r2SCAN+rVV10 predicts that SeS₂ (selenium disulphide) (C2, monoclinic) has a unit cell volume of 152.2 Å³, a number of atoms in the cell of 6 and a volume per atom of 25.37 Å³.